{"formula": "MgSr₂TeO₆", "sg": "P4/mmm, No. 123", "xc": "r2SCAN+D4", "volume of the conventional unit cell [Å³]": 128.1, "number of formula units Z": 1}
{"formula": "ScIn₄N₅", "sg": "I4̄m2, No. 119", "xc": "PBEsol", "cell volume [Å³]": 304.2, "number of formula units Z": 2}
{"formula": "Al₆BAs₇", "sg": "R3m, No. 160", "xc": "PBEsol", "conventional cell volume (hexagonal axes) [Å³]": 909.2, "number of formula units Z": 3}
{"formula": "elemental silicon-III", "xc": "PET-MAD-S 1.6 (machine-learned potential)", "volume of the unit cell (16 atoms) [Å³]": 293.7}
{"formula": "Sr₂HfSe₄", "sg": "I4/mmm, No. 139", "xc": "r2SCAN", "volume of the conventional unit cell (Z = 2) [Å³]": 411.7}
{"formula": "LaYPS", "sg": "R3m, No. 160", "xc": "r2SCAN", "unit cell volume (hexagonal axes, 12 atoms) [Å³]": 291.9, "volume per atom [Å³]": 24.32}
{"formula": "zincblende aluminium arsenide", "sg": "F4̄3m, No. 216", "xc": "GFN1-xTB (tight binding)", "volume of the unit cell [Å³]": 173.5, "number of atoms in the cell": 8, "volume per atom [Å³]": 21.69}
{"formula": "Rb₂ZrClBr₅", "sg": "I4mm, No. 107", "xc": "SCAN+rVV10", "unit cell volume [Å³]": 581.2, "number of formula units Z": 2}
{"formula": "Bi₂AsSe", "sg": "R3̄m, No. 166", "xc": "PBEsol", "unit cell volume (hexagonal axes) [Å³]": 321.6, "number of formula units Z": 3}
{"formula": "layered hexagonal aluminium nitride", "xc": "PET-OMat-S (machine-learned potential)", "conventional cell volume (4 atoms) [Å³]": 39.69}
{"formula": "SrMgSnSe₄", "sg": "Fdd2, No. 43", "xc": "r2SCAN0", "conventional cell volume (Z = 32) [Å³]": 6496, "volume per atom [Å³]": 29.00}
{"formula": "Pb₄TiGe₃O₁₂", "sg": "R3̄m, No. 166", "xc": "r2SCAN", "unit cell volume (hexagonal axes, Z = 3) [Å³]": 692.4, "volume per atom [Å³]": 11.54}
{"formula": "Hf₂Si (dihafnium silicide)", "sg": "I4/mcm, No. 140", "xc": "LDA", "unit cell volume [Å³]": 213.0, "number of atoms in the cell": 12, "volume per atom [Å³]": 17.75}
{"formula": "LaCrO4Br", "sg": "C2/m", "xc": "r2SCAN", "volume of the unit cell [Å³]": 522.2, "number of atoms in the cell": 28}
{"formula": "21H-carborundum", "xc": "r2SCAN+D3(BJ)", "unit cell volume [Å³]": 429.8, "number of formula units Z": 21}
{"formula": "La₃Ag₃In₈", "sg": "Immm, No. 71", "xc": "r2SCAN", "cell volume V (Z = 2) [Å³]": 701.1}
{"formula": "CsSnIF₂", "sg": "Pm, No. 6", "xc": "r2SCAN+rVV10", "unit cell volume [Å³]": 159.8, "number of formula units Z": 1}
{"formula": "Ti₂TaP", "sg": "Cmcm, No. 63", "xc": "PBEsol", "cell volume V (16 atoms) [Å³]": 241.4}
{"formula": "RuIn₃₁Sb₃₂", "sg": "P4̄3m, No. 215", "xc": "r2SCAN+rVV10", "unit cell volume [Å³]": 2199, "number of atoms in the cell": 64, "volume per atom [Å³]": 34.36}
{"formula": "LaScO₃ (lanthanum scandium oxide)", "sg": "P6̄m2, No. 187", "xc": "r2SCAN+D3(BJ)", "cell volume V (Z = 1) [Å³]": 92.54}
{"formula": "double perovskite La₂MgGeO₆", "xc": "HSE06", "unit-cell volume (hexagonal axes) [Å³]": 350.4, "number of atoms in the cell": 30}
{"formula": "BiInS3", "sg": "Cm", "xc": "rev-vdW-DF2", "volume of the unit cell [Å³]": 242.5, "number of atoms in the cell": 10, "volume per atom [Å³]": 24.25}
{"formula": "YAgSn", "sg": "P6̄2m, No. 189", "xc": "PET-OMAD-S (machine-learned potential)", "cell volume V (9 atoms) [Å³]": 204.1, "volume per atom [Å³]": 22.67}
{"formula": "TlPb₂BiSe₄", "sg": "R3̄m, No. 166", "xc": "HSE06+D3", "cell volume (hexagonal axes, Z = 3) [Å³]": 681.4}
{"formula": "KLuMg₆S₈", "sg": "R3̄m, No. 166", "xc": "HSE06", "unit-cell volume (hexagonal axes) [Å³]": 1123, "number of formula units Z": 3}
{"formula": "Ca₃Pd₃Al", "sg": "Cmcm, No. 63", "xc": "r2SCAN", "conventional cell volume (Z = 4) [Å³]": 625.2}
{"formula": "InAl₂P₂Bi", "sg": "Cm, No. 8", "xc": "PET-OMAD-S (machine-learned potential)", "conventional cell volume (12 atoms) [Å³]": 302.4}
{"formula": "InNbO₄ (indium orthoniobate)", "sg": "Cmmm, No. 65", "xc": "PBEsol", "cell volume [Å³]": 147.2, "number of formula units Z": 2}
{"formula": "Hf₂Ti₃Rh", "sg": "R3̄m, No. 166", "xc": "PBEsol", "volume of the conventional unit cell (hexagonal axes, Z = 3) [Å³]": 313.6}
{"formula": "Al₂Ga₂SiO₈", "sg": "C2/m, No. 12", "xc": "PET-OMat-S (machine-learned potential)", "unit cell volume [Å³]": 265.0, "number of formula units Z": 2, "volume per atom [Å³]": 10.19}
{"formula": "InGa₃NAs₃", "sg": "Amm2, No. 38", "xc": "HSE06", "volume of the unit cell [Å³]": 336.4, "number of formula units Z": 2, "volume per atom [Å³]": 21.03}
{"formula": "Sr₂CuTiSe₅", "sg": "Cmc2₁, No. 36", "xc": "r2SCAN", "volume of the conventional unit cell [Å³]": 877.7, "number of atoms in the cell": 36}